DFT results

Q: What does mBJ give for Cs2SrCaBi2 (No. 26)?
A: The theoretical minimum direct gap minus fundamental gap with the modified Becke–Johnson potential is 0.00 eV.

Q: What does mBJ give for AgTe (No. 62)?
A: The theoretical minimum direct gap minus fundamental gap with the modified Becke–Johnson potential is 0.02 eV.

Q: What does mBJ give for Li2VO2N (No. 36)?
A: The theoretical minimum direct gap minus fundamental gap with the modified Becke–Johnson potential is 0.14 eV.